Simulation summary

Compound	Symmetry	Method	Remark	Total magnetic moment [μB/formula unit]
Mg4MnSTe4	I-4	DFT (PBEsol)	other calculations of this phase find no net moment	5.0
Sr2ZrRuO6	I4/m	DFT (LDA)	another spin order may be lower	1.99
Os4Ir	R3m	DFT (r2SCAN)	-	0.00
Si19C21	C2	DFT (r2SCAN)	-	0.00
Y4PtIn	F-43m	DFT (r2SCAN)	-	0.00
LiC9	P6/mmm	DFT (r2SCAN)	-	0.00
ZrVI6	P-31m	rVV10	not the ground state	2.95
Li5HF6	P1	hybrid DFT (HSE06)	-	0.00
monoclinic lanthanum orthotantalate	-	DFT (r2SCAN)	-	0.00
Ti6Sn2O	I4/mmm	DFT (r2SCAN)	-	0.00
Sr8V8O23	I4/mmm	DFT (r2SCAN)	the magnetic order is undecided	3.99
SrZn2N2	P-3m1	hybrid DFT (HSE06)	-	0.00
Na5B6C2N4	P-3	r²SCAN+rVV10	-	0.00
Cs3Cu8Se6	C2/m	DFT (r2SCAN)	-	0.00
Mo2S3 (dimolybdenum trisulfide)	P21/m	RPBE	-	0.00
Lu4ON3	Pm-3m	DFT (PBE)	-	0.00
AgAlTe2 (silver aluminium telluride)	I-42d	HSE06+D3	-	0.00
Sr2RhTaO6	P21/c	r²SCAN+rVV10	-	0.00
L10 FeNi	P4/mmm	hybrid DFT (HSE06)	-	3.60
BaAg2MnTe4	I222	hybrid DFT (HSE06)	another spin order may be lower	3.35
KNb3O8 (potassium triniobate)	Pmmn	hybrid DFT (HSE06)	-	0.00
Bi3O4	I4/mmm	r²SCAN+rVV10	-	0.00
InV(PO4)2	C2/m	r²SCAN+U	-	0.00
Ba4PbBi2HfO12	R-3	DFT (r2SCAN)	-	0.00